[DFT (LDA)] tetragonal Ca2SeH2 (space group #139), keeping the Sr2SeH2 lattice: frequency of the lowest Γ-point optical mode (negative values denote imaginary frequencies) = 51.13 1/cm
[DFT-r2SCAN] hcp zirconium, dilute solid solution of tin (remark: it replaces Zr): solution enthalpy referenced to the pure solute element = -1.32 eV, dissolution enthalpy under solute-saturated conditions = 0.37 eV, solute-induced volume change = -4.2 Å³ per solute atom, strongest impurity–vacancy binding energy (vacancy on a neighbouring site) = 0.12 eV
[r2SCAN+rVV10] monoclinic C22H18O6 (space group #5): distance to the convex hull = 242 meV/atom, energy of cohesion = 5.19 eV/atom, crystallographic density Dx = 1.53 g cm⁻³
[DFT-r2SCAN] monoclinic Ca2HfTaP4 (space group #10): imaginary part of the dielectric constant due to interband transitions at 0.5 eV = 8.2, imaginary part of the dielectric constant due to interband transitions at 0.75 eV = 8.4, imaginary part of the dielectric constant due to interband transitions at 1 eV = 12, imaginary part of the dielectric constant due to interband transitions at 1.25 eV = 12, imaginary part of the dielectric constant due to interband transitions at 1.5 eV = 12, imaginary part of the dielectric constant due to interband transitions at 2 eV = 10
[DFT-HSE06] cubic KCrTeSe (space group #216): theoretical min. direct gap = 1.29 eV
[DFT-r2SCAN] cubic Mn2RuSi (space group #216), (110) surface plane, Mn2RuSi termination above Mn2RuSi: mean in-plane tensile surface stress = 1.5 N/m
[HSE06 + SOC] α-GeSe (space group Pnma): number density of carriers of each sign without doping at 900 K = 3.7e+16 cm⁻³
[DFT-r2SCAN] Hf4TlN2 (space group Cmcm): crystallographic density Dx = 14.06 g cm⁻³, energy relative to the most stable decomposition products = 123 meV/atom, energy of cohesion = 6.35 eV/atom, DOS at the Fermi level = 0.32 per eV per atom
[DFT-r2SCAN] rhombohedral ordered Cd0.8Zn0.2S0.8Se0.2 (space group #160): electron effective mass = 0.15 m_e
[DFT-r2SCAN] CsCl-type iron rhodium, (111) surface plane, half a layer of Fe termination above Rh: outward relaxation of surface Fe atoms relative to the slab center = -0.15 Å
[HSE12s] tetragonal CoAu5 (space group #123): electronic density of states near the Fermi level (within about 0.2 eV) = 0.241 states/eV per atom, spin polarisation near the Fermi level = -14.25 %, highest spin magnetic moment among all atomic sites = 2.553 μB
[r2SCAN+rVV10 with HSE06 band edges] V(110) on LaSb5O12(10-14) (remark: this method failed a lab check: a barrier's change between two metals on one substrate): electron injection barrier = 1.07 eV, hole injection barrier = 3.63 eV
[r2SCAN+rVV10] monoclinic C10H8O8Zn (space group #15): 44 component of the elastic stiffness tensor in Voigt notation = 23.2 GPa, 55 component of the elastic stiffness tensor in Voigt notation = 14.8 GPa, 66 component of the elastic stiffness tensor in Voigt notation = 18.9 GPa, 15 component of the elastic stiffness tensor in Voigt notation = -2.1 GPa, 25 component of the elastic stiffness tensor in Voigt notation = 6.3 GPa, 35 component of the elastic stiffness tensor in Voigt notation = -4.1 GPa
[r2SCAN+rVV10] trigonal Li2PuBr6 (space group #163): electron effective mass = 26.00 m_e
[r2SCAN+rVV10] triclinic HI8 (space group #2): Fermi-level DOS projected onto H 1s orbitals (per eV per H atom) = 0.001, Fermi-level DOS projected onto I 5p orbitals (per eV per I atom) = 0.27
[SG4] rhombohedral Zr4C2AsO (space group #166): theoretical bandgap = 0.0 eV
[DFT-r2SCAN] pyrite-type GeN2 (space group Pa-3), (110) surface, ending in N over Ge2N2: vacuum work function = 5.1 eV
[r2SCAN+rVV10] wurtzite indium arsenide (space group #186), (21-30) surface plane, InAs termination above InAs: γ_surf = 0.6 J m-2 [expt.: InAs (F-43m): surface energy = 0.43 J/m² (single crystal, (110) face, indentation)]
[DFT-r2SCAN] In2Al5P3As4 (space group R3m), -4.5% uniaxial strain along [0001], other dimensions held (remark: without LO-TO splitting): highest optical phonon frequency at Γ = 484 1/cm
[the study of doping limits (r2SCAN, against HSE06's band edges)] monoclinic SrAlTaO5 (space group #15): n-type pinning energy below the CBM = 0.46 eV, p-type doping limit above the VBM = 1.76 eV
[DFT-r2SCAN] PdAu5Bi4 (space group I4): n(Bi 6p) per atom summed over filled states = 3.2, centre of gravity of the occupied Bi 6p states with respect to the Fermi energy = -3.40 eV
[DFT-PBEsol] trigonal La9Co2NiBi3 (space group #164), uniaxial [1-100] strain of +2.4%, laterally clamped: theoretical bandgap = 0.0 eV
[DFT-r2SCAN] GdPd2Si (space group Pnma): cell volume per atom = 18 Å³/atom
[r2SCAN+rVV10] tetragonal Cs4HgCl6 (space group #128): electric field gradient (EFG) Vzz at cesium nuclei = -6.54 ×10²¹ V/m², Cs quadrupolar asymmetry parameter ηQ = 0.36, magnitude of the Cs quadrupole coupling constant = 0.543 MHz, highest Cs NQR frequency = 0.115 MHz